With r²SCAN+rVV10, we obtain for ordered Mg0.25Hg0.25Zn0.5Se in No. 121 an elastic modulus c11 of 73.5 GPa, an elastic modulus c12 of 50.4 GPa, an elastic modulus c13 of 51.1 GPa, an elastic modulus c33 of 80.2 GPa, an elastic modulus c44 of 28.0 GPa and an elastic modulus c66 of 30.7 GPa.

With hybrid DFT (HSE06), we obtain for C9H14BrCl3 in No. 2 a calculated bandgap energy of 5.53 eV.

Calculations on Fd-3m La2Hf2O7(110) on P21/c As2Se3(010) with r²SCAN+rVV10 yield a work of separation W_sep of 0.331 J/m2, a shortest film–substrate distance of 2.65 Å and an interfacial dipole of -0.107 eV.

Calculations on MnBiBa2Se5 in No. 36 with r²SCAN+rVV10 yield a Mn magnetic moment of 3.84 μB.